Y₈Ru₃Pt₂ (space group #65) was studied in r2SCAN, where its E_above_hull equals 23 meV atom⁻¹, its cohesive energy of the solid equals 5.48 eV per atom, its D(EF) equals 0.52 per eV per atom, its γ_band equals 16.0 mJ/(mol K²), its theoretical density equals 7.34 g/cm³ and its formation energy E_f calculated with spin–orbit coupling (SOC) equals -0.614 eV per atom.
ZrGa₆Al (space group #65) was studied in r2SCAN, where its E_above_hull equals 146 meV atom⁻¹, its cohesive energy of the solid equals 3.42 eV per atom, its D(EF) equals 0.34 per eV per atom, its γ_band equals 6.40 mJ/(mol K²) and its theoretical density equals 6.33 g/cm³.
Within r2SCAN, ScPt₅P (space group #123) is found to have an E_above_hull of 0.0 meV atom⁻¹, a cohesive energy of the solid of 6.03 eV per atom, a D(EF) of 0.17 per eV per atom, a γ_band of 2.73 mJ/(mol K²), a theoretical density of 16.05 g/cm³ and a formation energy E_f calculated with spin–orbit coupling (SOC) of -0.872 eV per atom.
SbSiSe₃ (space group #148) was studied in r2SCAN+rVV10, where its CV,m at 50 K equals 49.5 J/(mol K), its CV,m at 100 K equals 83.5 J/(mol K), its CV,m at 200 K equals 107.0 J/(mol K), its CV,m at 298 K equals 115.5 J/(mol K), its CV,m at 600 K equals 122.0 J/(mol K) and its CV,m at 1000 K equals 124.0 J/(mol K).
Within PBEsol+DMFT, Ru₃Mo₃Al₂ (space group #155) is found to have a Sommerfeld parameter γ of 17.864 mJ/(mol K²).
BaRh₄Ge₆ (space group #121) was studied in r2SCAN, where its E_above_hull equals 76 meV atom⁻¹, its cohesive energy of the solid equals 4.78 eV per atom, its D(EF) equals 0.26 per eV per atom, its γ_band equals 6.7 mJ/(mol K²) and its theoretical density equals 8.08 g/cm³.
YCo₂Al₂B (space group #123) was studied in r2SCAN, where its E_above_hull equals 71 meV atom⁻¹, its cohesive energy of the solid equals 4.96 eV per atom, its D(EF) equals 0.40 per eV per atom, its γ_band equals 5.58 mJ/(mol K²) and its theoretical density equals 5.33 g/cm³.
MnPd₅Al₂ (space group #139) was studied in r2SCAN, where its E_above_hull equals 37 meV atom⁻¹, its cohesive energy of the solid equals 4.58 eV per atom, its D(EF) equals 0.33 per eV per atom, its γ_band equals 6.16 mJ/(mol K²) and its theoretical density equals 9.16 g/cm³.
NbWS₄ (space group #10) was studied in PBEsol+DMFT, where its Sommerfeld parameter γ equals 9.324 mJ/(mol K²).
Y3Zn4Ga2 (space group C2/m) was studied in r2SCAN, where its E_above_hull equals 19 meV atom⁻¹, its cohesive energy of the solid equals 3.24 eV per atom, its D(EF) equals 0.57 per eV per atom, its γ_band equals 11.97 mJ/(mol K²) and its theoretical density equals 6.14 g/cm³.
Mg₂CoSn (space group #194) (biaxially strained by -0.5% in the (0001) plane) was studied in PBEsol+DMFT, where its Sommerfeld parameter γ equals 6.860 mJ/(mol K²).
Within PBEsol+DMFT, TaVMo₂Mn₂Ge₂ (space group #115) (2/2 SL) is found to have a Sommerfeld parameter γ of 42.160 mJ/(mol K²).
V₂SnO₆ (space group #162) was studied in PBEsol+DMFT, where its Sommerfeld parameter γ equals 55.224 mJ/(mol K²).
Within r2SCAN, MnNi₄Ga (space group #12) is found to have an E_above_hull of 71 meV atom⁻¹, a cohesive energy of the solid of 4.33 eV per atom, a D(EF) of 0.65 per eV per atom, a γ_band of 9.18 mJ/(mol K²) and a theoretical density of 8.75 g/cm³.
Within r2SCAN, Ba₂RuO₅ (space group #123) is found to have an E_above_hull of 72 meV atom⁻¹, a cohesive energy of the solid of 5.17 eV per atom, a D(EF) of 0.12 per eV per atom, a γ_band of 2.32 mJ/(mol K²) and a theoretical density of 5.69 g/cm³.
Within PBEsol+DMFT, IrRh (space group #166) is found to have a Sommerfeld parameter γ of 6.190 mJ/(mol K²).